Computed values

formula	space group	method	result
C₁₀H₁₀Br₂CdN₂S₂	Fdd2	r2SCAN+rVV10 shifted to the HSE06 gap	refractive index at long wavelengths 1.89; electronic permittivity 3.57; refractive index at 589 nm 1.97; birefringence at long wavelengths 0.177; birefringence at 589 nm 0.207; Abbe number 14
C₁₉H₁₆F₄O	P-1	r2SCAN+rVV10 shifted to the HSE06 gap	refractive index at long wavelengths 1.80; electronic permittivity 3.26; refractive index at 589 nm 1.90; birefringence at long wavelengths 0.633; birefringence at 589 nm 0.820; onset of direct absorption at 1 per μm 3.57 eV